Simulation summary

Calculations on Ir₅Pt [Cmmm, No. 65] with r²SCAN yield a ⟨q_Bader⟩(Ir) of 0.03 e and a ⟨q_Bader⟩(Pt) of -0.17 e.
Calculations on Ga₃B₅N₆Sb₂ [Pm, No. 6] (at 2.5 GPa) with BEEF-vdW yield a mean density of states in a window of roughly ±0.4 eV centred on EF of 0.149 states/eV per atom.
Calculations on YMo₅ [Cmcm, No. 63] with r²SCAN yield an average volume per atom of 18.4 Å³ per atom.
Calculations on MgIr₄B₄ [P4₂/n, No. 86] with r²SCAN yield a theoretical band gap Eg of 0.00 eV.
Calculations on nordenskiöldine (CaSn(BO₃)₂) with r²SCAN yield a total (electronic + ionic) dielectric constant of 8.5.
With PET-MAD-S 1.6 (machine-learned potential), we obtain for Ca₄Ag₃AuP₄ [Imm2, No. 44] an average volume per atom of 20.8 Å³ per atom.
With r²SCAN, we obtain for Sr₄BiO₇ [P2₁, No. 4] a Pugh's ratio B/G of 2.13, a P-wave velocity VP of 4.95 km/s, a transverse wave speed cT of 2.66 km/s, an average sound velocity of 2.97 km/s, a Debye temperature θD of 350 K and an amorphous limit of the lattice thermal conductivity of 0.89 W/(m·K).
With r2SCAN+rVV10, we obtain for SnS [P-1, No. 2] a m*_DOS,h of 0.53 m₀, an effective density of states for holes at room temperature of 9.8e+18 per cm³ and an energy spacing of the two uppermost valence bands of 0.63 eV.
With r2SCAN+rVV10 with HSE06 band edges, we obtain for rhombohedral copper gallium oxide (01-12) covered by bcc sodium(100) (remark: this method failed a lab check: a barrier's change between two metals on one substrate) an n-type Schottky barrier height of 0.22 eV and a p-type Schottky barrier height of 2.22 eV.
Calculations on galena (PbS) with revPBE yield a bulk modulus B of 49 GPa. In experiments on it, the bulk modulus is 59.3 GPa (galena, single crystal, 298 K, from single-crystal elastic constants).
With r2SCAN+rVV10 with HSE06 band edges, we obtain for interstitial barium in Ba₂MgAs₂ [Cmc2₁, No. 36] (remark: further charges may be stable) a (2+/1+) level relative to the valence band maximum of 1.25 eV and a (2+/1+) level's depth below the conduction band minimum of 0.21 eV.
Calculations on Cm₂O₃ [P-3m1, No. 164] with r²SCAN yield an in-plane (ab) electron effective mass of 0.57 m₀ and an electron mass parallel to the c-axis of 0.59 m₀.
With r2SCAN+rVV10, we obtain for La₈SnSb₃Te₄ [R-3m, No. 166] a Sn-site Vzz of 1.19 ×10²¹ V/m², an EFG asymmetry (Sn) of 0.00, a Sb-site Vzz of 1.85 ×10²¹ V/m², an EFG asymmetry (Sb) of 0.60, a magnitude of the Sb quadrupole coupling constant of 24.3 MHz and a frequency of the uppermost Sb NQR line of 6.86 MHz.
Calculations on SrRhAlSi₂ [I-4m2, No. 119] with r²SCAN yield a ⟨q_Bader⟩(Sr) of 1.32 e, a ⟨q_Bader⟩(Rh) of -1.07 e, a ⟨q_Bader⟩(Al) of 1.89 e and a ⟨q_Bader⟩(Si) of -1.07 e.
Calculations on AgTe3 [Im-3m] with r2SCAN+rVV10 yield a silver phonon band centre of 62 1/cm and a tellurium phonon band centre of 93 1/cm.
With GGA-PBEsol, we obtain for a (10-10) slab of ScZr₈ (~7 Å thick ({11-20} of the parent hexagonal lattice)) a mean density of states in a window of roughly ±0.2 eV centred on EF of 1.678 states/eV per atom.
Calculations on Si on Hf's site next to Sr on Hf's site in monoclinic HfO2 [P21/c] with r²SCAN yield an Eb (isolated defects minus complex) for Si_Hf⁰ + Sr_Hf²⁻ → (Si_Hf-Sr_Hf)²⁻ of 0.97 eV.
Calculations on ZrAu₂Zn [Pmmn, No. 59] with r²SCAN yield an average volume per atom of 17.8 Å³ per atom.
Calculations on Cs₃Rh₂O₄ [Cmcm, No. 63] with r²SCAN yield an energy above the hull (EAH) of 5 meV per atom, an E_coh of 3.89 eV per atom and a mass density of 5.76 g/cc.
With r2SCAN+U, we obtain for La₂Co₂O₅ [Pnma, No. 62] (at T = 300 K) a lattice thermal conductivity of 2.4 W/(m·K), an isotopically pure κph of 2.4 W/(m·K), a lattice thermal conductivity at a crystallite size of 100 nm of 1.9 W/(m·K), a lattice thermal diffusivity of 0.93 mm²/s, a volumetric heat capacity at constant volume of 2.53 MJ/(m³ K) and an anharmonic linewidth/frequency (heat-capacity-weighted, %) of 3.9.
Calculations on Y₂O₂(CN₂) [P6₃/mmc, No. 194] with r2SCAN+SOC yield a VB spin splitting of 0.00 meV, a spin-splitting coefficient αVB of 0.00 eV Å, a spin splitting of the conduction band of 0.00 meV and a spin-splitting coefficient αCB of 0.00 eV Å.
Calculations on the zirconia(001) (tetragonal zirconia structure)–antimony(0001) interface with r2SCAN+rVV10 (remark: this method failed a lab check: a work of adhesion's change between two substrates) yield a work of separation W_sep of 0.37 J m-2 and an interfacial work of adhesion (bounded above by 2γ of the metal) of 0.37 J m-2.
With HSE, we obtain for Ti₂Co₂SnTe [P-4m2, No. 115] a theoretical minimum vertical gap between the valence and conduction bands of 1.32 eV.
With r²SCAN, we obtain for Sr3P3N7 [P2/c] a pressure coefficient of the band gap dE_g/dP of 7.8 meV/GPa, a theoretical volume deformation potential of the band gap aV of -0.79 eV, a theoretical hydrostatic deformation potential of the lowest direct gap (dE/d ln V) of -1.92 eV and a bulk modulus of 101 GPa.
Calculations on Mn5Ru [Cmmm] with r²SCAN yield a d(log moment)/d(log volume) of 0.68 and a bulk modulus of 105 GPa.
Calculations on LaIn₇Ga₁₆N₂₄ [Pm, No. 6] with HSE yield a formation energy per atom of -0.38 eV per atom.
Calculations on Zr₃Ru₃Si₂Ge [P-6, No. 174] with HSE03 yield a mean density of states in a window of roughly ±0.4 eV centred on EF of 0.380 states/eV per atom.
With r2SCAN+rVV10, we obtain for K3Ag3CdBr8 [R-3m] a Cd-site Vzz of 1.44 ×10²¹ V/m² and an EFG asymmetry (Cd) of 0.00.
Calculations on free holes in GaAl₂N₃ [Cm, No. 8] with r2SCAN+SOC yield a Seebeck coefficient S at T = 900 K and doping concentration 1e+18 cm⁻³ of 803 μV/K, a Seebeck coefficient S at T = 900 K and doping concentration 1e+19 cm⁻³ of 605 μV/K, a Seebeck coefficient S at T = 900 K and doping concentration 1e+20 cm⁻³ of 407 μV/K and a Seebeck coefficient S at T = 900 K and doping concentration 1e+21 cm⁻³ of 214 μV/K.
Calculations on Cr₃TiN₄ [Pm-3m, No. 221] with r²SCAN yield a formation energy per atom of -1.09 eV per atom.
Calculations on Bi₃TeBr₇ [P3m1, No. 156] with r2SCAN+rVV10 yield an in-plane (ab) electron effective mass of 0.31 m₀ and an electron mass parallel to the c-axis of 1.9 m₀.
Calculations on ordered HfSb₀.₂₅As₀.₅P₀.₂₅ [P-6m2, No. 187] with HSE yield a theoretical band gap Eg of 0.00 eV.